Computed values

intermetallic Mg2Y2AgAu3 [I4mm, no. 107] was studied in TM, where its unit-cell volume equals 322.4 Å³ and its number of formula units Z equals 2. the silver magnesium aluminum selenide AgMg2AlSe4 [I-42m, no. 121] was studied in r2SCAN meta-GGA, where its unit-cell volume equals 407.5 Å³ and its number of atoms in the cell equals 16. Within DFT (PBE), the scandium niobium cobalt antimonide ScNbCo2Sb2 [Cm, no. 8] is found to have a unit-cell volume (Z = 6) of 652.0 Å³. the lanthanum silver indium antimonide La2AgInSb4 [P-4m2, no. 115] was studied in PET-MAD-S 1.6 (machine-learned potential), where its unit-cell volume (8 atoms) equals 224.9 Å³. Within r2SCAN meta-GGA, Li4Mg24Zn8Hf3O40 [P1, no. 1] is found to have a unit-cell volume of 760.8 Å³ and a number of atoms in the cell of 79. Within r2SCAN+U, Fe3GaO4F4 [P1] is found to have a unit-cell volume of 129.8 Å³ and a number of formula units Z of 1. SbGa2P2As [Imm2, no. 44] was studied in DFT (PBE), where its unit-cell volume (12 atoms) equals 285.8 Å³. Within r2SCAN+D3(BJ)-ATM, BiGaO3 [Cm] is found to have a unit-cell volume (10 atoms) of 128.7 Å³ and a volume per atom of 12.87 Å³.